First-principles data

| Compound | Symmetry | System | Theory | Result |
|---|---|---|---|---|
| elemental silicon-I | - | Sn_Si–Pt_Si center | DFT-HSE06 | binding energy (Pt_Si^{2+} + Sn_Si^{0} -> (Pt_Si–Sn_Si)^{2+}, positive = bound) 0.24 eV; binding energy (Pt_Si^{1+} + Sn_Si^{0} -> (Pt_Si–Sn_Si)^{1+}, positive = bound) 0.23 eV; binding energy (Pt_Si^{0} + Sn_Si^{0} -> (Pt_Si–Sn_Si)^{0}, positive = bound) 0.25 eV; binding energy (Pt_Si^{1-} + Sn_Si^{0} -> (Pt_Si–Sn_Si)^{1-}, positive = bound) 0.11 eV |
| β-Si3N4 | P63/m | Ge on Si's site next to Hf on Si's site | PBE0 | binding energy (Ge_Si^{0} + Hf_Si^{0} -> (Ge_Si–Hf_Si)^{0}, positive = bound) -0.06 eV; binding energy (Ge_Si^{2-} + Hf_Si^{0} -> (Ge_Si–Hf_Si)^{2-}, positive = bound) 0.67 eV |